compound & symmetry & theory & formation energy from the elements [eV atom⁻¹] \\
\hline
AgAsS & Pnma & r2SCAN & -0.12 \\
Fe2Cl3 & Cm & r2SCAN+U+rVV10 & -0.81 \\
AuCuLi2O4 & P4_2/mnm & r2SCAN & -1.13 \\
CsBiHg2Br6 & Pc & r2SCAN+rVV10 & -0.95 \\